monoclinic Cd₈S₄Se₃Te (Pm)
functional: PET-OMAD-S (machine-learned potential)
unit cell volume: 433.0 Å³
number of formula units Z: 1

orthorhombic Al₂CuO₂S₂ (Imma)
functional: PBEsol
unit cell volume: 360.9 Å³
number of atoms in the cell: 28

CsAgAu2Se2 (C2/m)
functional: r2SCAN+rVV10
unit cell volume: 356.0 Å³
number of formula units Z: 2

hexagonal ZnKSb (P6₃mc)
functional: PBEsol
unit cell volume: 206.4 Å³
number of formula units Z: 2

Cs3Ce3PuSe8 (R-3m)
functional: r2SCAN+rVV10
unit cell volume (hexagonal axes, 45 atoms): 1621 Å³

triclinic RhIr₂Se₈ (P-1)
functional: SOGGA11
unit cell volume: 204.1 Å³
number of formula units Z: 1

tetragonal In₂AgLiTe₄ (I-4)
functional: r2SCAN
unit cell volume: 539.3 Å³
number of formula units Z: 2

trigonal BaGe₂Te₃ (P-3m1)
functional: PBEsol
unit cell volume (12 atoms): 368.1 Å³

ZrNiCuZn (F-43m)
functional: r2SCAN
unit cell volume (16 atoms): 228.2 Å³

tetragonal RuIrCaGe₂ (I-4m2)
functional: HSE06
unit cell volume: 179.1 Å³
number of atoms in the cell: 10

cubic ZnPd₃ (Pm-3m)
functional: SCAN
unit cell volume: 57.51 Å³
number of atoms in the cell: 4

ZrS3 (P21/m)
functional: revPBE+D3
unit cell volume (Z = 2): 156.5 Å³

rhombohedral AgLuSeTe (R-3m)
functional: PBEsol
unit cell volume (hexagonal axes, Z = 6): 606.8 Å³

InGaS2 (P-3m1)
functional: PBE+D3(BJ)
unit cell volume (8 atoms): 190.5 Å³

CsCu6P2 (P4/mmm)
functional: r2SCAN
unit cell volume: 161.0 Å³
number of atoms in the cell: 9

orthorhombic NiAsTe (Pmn2₁)
functional: LDA
unit cell volume (6 atoms): 111.0 Å³
volume per atom: 18.50 Å³

triclinic In₂PtGeS₅ (P-1)
functional: r2SCAN+rVV10
unit cell volume (Z = 2): 380.9 Å³

hexagonal Ga₂Mo₂C (P6₃/mmc)
functional: r2SCAN
unit cell volume: 144.5 Å³
number of atoms in the cell: 10

orthorhombic Al (Cmcm)
functional: PBE
unit cell volume: 70.68 Å³
number of atoms in the cell: 4
volume per atom: 17.67 Å³

cubic CaNaP (F-43m)
functional: SCAN
unit cell volume (Z = 4): 307.8 Å³
volume per atom: 25.65 Å³

trigonal In₃AlN₄ (P3m1)
functional: PET-MAD-S 1.6 (machine-learned potential)
unit cell volume: 113.8 Å³
number of formula units Z: 1

trigonal Y₂CaTe₃ (P-3m1)
functional: PBEsol
unit cell volume (Z = 1): 173.7 Å³

tetragonal NiCr (P4/mmm)
functional: r2SCAN
unit cell volume (2 atoms): 23.30 Å³

MgCd4Te5 (I-4)
functional: PBEsol
unit cell volume (20 atoms): 679.9 Å³

rhombohedral ZnSiAs₂ (R3m)
functional: CHGNet 0.3.0 (machine-learned potential)
unit cell volume (hexagonal axes, 12 atoms): 270.2 Å³

orthorhombic YC (Cmcm)
functional: HISS
unit cell volume (Z = 4): 127.6 Å³
volume per atom: 15.95 Å³

orthorhombic ordered CsPbBr₁.₅Cl₁.₅ (Fmmm)
functional: MACE-MPA-0+D3(BJ) (machine-learned potential)
unit cell volume (40 atoms): 1571 Å³

rhombohedral MgGeN₂ (R-3m)
functional: PBEsol
unit cell volume (hexagonal axes, 12 atoms): 113.5 Å³

tetragonal TiUSb (P4/nmm)
functional: PBE
unit cell volume: 138.4 Å³
number of formula units Z: 2

monoclinic Nb₂Cu₄TlKS₈ (Pm)
functional: r2SCAN
unit cell volume (16 atoms): 376.3 Å³
volume per atom: 23.52 Å³

rhombohedral Mo₂VNb₂ (R-3m)
functional: r2SCAN
unit cell volume (hexagonal axes): 240.0 Å³
number of formula units Z: 3

L21 GaVFe₂
functional: r2SCAN
unit cell volume (16 atoms): 194.6 Å³